Crystal  Space group  Case  Functional  Result
orthorhombic Al1 Cs1 S1 Se1  Ama2  +1% uniaxial strain along [001], other dimensions held  r2SCAN  lowest optical-branch frequency at the BZ center (negative for an imaginary mode) 27.94 cm^-1; ε∞ (isotropic average) 3.152; orientationally averaged refractive index in the long-wavelength limit 1.776
LaTa7O19  P-6c2  at 300 K  r2SCAN  frequency at 50% cumulative lattice thermal conductivity for 100 nm grains 97 cm^-1; frequency at 90% cumulative lattice thermal conductivity for 100 nm grains 361 cm^-1